With r²SCAN, we obtain for trigonal strontium bismuth rhodium oxide (SrBiRhO₆) in P3̄1c, No. 163 a density of 6.13 g/cm³.
With r²SCAN, we obtain for Na as an interstitial at the interface of SiO2 on Si(001), rough model (1.69×10¹⁴ per cm²) (remark: energies inside the insulator are largely the cost of charging the slab; an idealized interface; this method failed its lab check) an interstitial energy in the silicon interior with respect to the main interface site of 2.42 eV, a relative energy of the interface interstitial (main interface site as zero) of 0.00 eV and an energy difference, bulk interstitial in SiO₂ minus principal interface site of 0.97 eV.
With r²SCAN, we obtain for tetragonal Ca₁₀Si₆F in I4̄2m, No. 121 a Fermi-level density of states of 0.57 per eV per atom.
With r²SCAN, we obtain for Sr32RhSn16 in Im-3m a highest magnetic moment on any atom of 1.29 μ_B, a magnetization of 0.00 T and an energy advantage of parallel spin alignment over the best alternative arrangement of -15 meV per magnetic atom.
With DD-RSH-CAM, we obtain for Moᵢ in sphalerite ZnTe a zero-phonon line energy E_ZPL for capture of a hole by the defect with charge 0 of 1.72 eV, a structural relaxation energy after a defect of charge 0 captures a hole of 0.22 eV, an average vibrational quantum for hole capture by a center of charge 0 of 19 meV, a lower bound on the electron–phonon coupling strength (Huang–Rhys S) for hole capture at defect charge 0 of 11.6, a classical barrier height Eb for nonradiative h⁺ capture at q = 0 of 2.53 eV and a photoluminescence peak energy for radiative recombination of a valence-band hole with the defect in charge state 0 of 1.50 eV.
With HSE06, we obtain for hexagonal intermetallic HoMgIn in P6̄2m, No. 189 an undoped Seebeck coefficient at 300 K of -12 uV/K, an undoped Seebeck coefficient at 600 K of -22 uV/K and an undoped Seebeck coefficient at 900 K of -27 uV/K.
With MACE-MPA-0 (machine-learned potential), we obtain for triclinic SnPbGe₂Si₂ in P1̄, No. 2 a bulk elastic modulus of 49 GPa.
Calculations on rhombohedral magnesium sulfide (MgS) in R3m, No. 160 (at T = 300 K) with r²SCAN yield a 50% thermal conductivity accumulation frequency at 100 nm grain size of 119 cm⁻¹ and a 90% thermal conductivity accumulation frequency at 100 nm grain size of 221 cm⁻¹.
Calculations on ilmenite FeTiO3 in R-3 with PBE0 yield a bulk elastic modulus of 187 GPa. As measured, FeTiO3 (R-3) has a bulk modulus of 177 GPa (ilmenite, isothermal, K' fixed at 4, high-pressure X-ray diffraction).
Calculations on orthorhombic intermetallic YTi₃Bi₄ in Fmmm, No. 69 with r²SCAN yield a modulus of rigidity (G) of 50.7 GPa, a Young modulus of 125 GPa, a negative ratio of transverse to axial strain of 0.23, a density of 9.40 g/cm³, a bulk modulus −V(∂P/∂V) of 76.9 GPa and an AU of 0.06.
Calculations on Ba2PrNbO6 in R-3 with r²SCAN yield a density of 6.25 g/cm³. In the lab, Ba2PrNbO6 (Fm-3m) shows a density of 6.462 g/cm³.
With r²SCAN+U shifted to the HSE06 gap, we obtain for monoclinic Na₂CoV₂O₄F₆·2H₂O in P2₁/c, No. 14 a n∞ of 1.79, a high-frequency dielectric constant of 3.20, a n at 589 nm of 1.85, a birefringence in the long-wavelength limit of 0.337, an optical anisotropy Δn (589 nm) of 0.399 and an Abbe number of 17.
Calculations on Se vacancy in La4Si2O7Se3 in I41/amd (site 4a at 0 0.75 0.12) with r²SCAN with HSE06 band edges (remark: further charges may be stable) yield a zero-phonon line energy E_ZPL for capture of a hole by the defect with charge +1 of 2.01 eV, a structural relaxation energy after a defect of charge +1 captures a hole of 0.70 eV, an average vibrational quantum for hole capture by a center of charge +1 of 40 meV, a lower bound on the electron–phonon coupling strength (Huang–Rhys S) for hole capture at defect charge +1 of 17.7, a classical barrier height Eb for nonradiative h⁺ capture at q = +1 of 0.61 eV and a photoluminescence peak energy for radiative recombination of a valence-band hole with the defect in charge state +1 of 1.31 eV.
With PBEsol, we obtain for orthorhombic Na₃TaSe₂Po₂ in Fmm2, No. 42 a lowest optical-branch frequency at the BZ center (negative for an imaginary mode) of 43.94 cm⁻¹.
With r²SCAN+SOC, we obtain for orthorhombic Ca₃Te₂Se in Immm, No. 71 an intrinsic Seebeck coefficient at 900 K with DOS scattering of 183 uV/K.
With r²SCAN+rVV10, we obtain for amorphous Al62Si38 oxynitride with 50% N (remark: a learned potential made the glass; this method failed its lab check; its conductivities tend to be low) a kAF (T = 100 K) of 0.524 W/(m·K), a kAF (T = 150 K) of 0.842 W/(m·K), a kAF (T = 200 K) of 1.08 W/(m·K), a kAF (T = 250 K) of 1.27 W/(m·K), a kAF (T = 400 K) of 1.58 W/(m·K) and a kAF (T = 500 K) of 1.68 W/(m·K).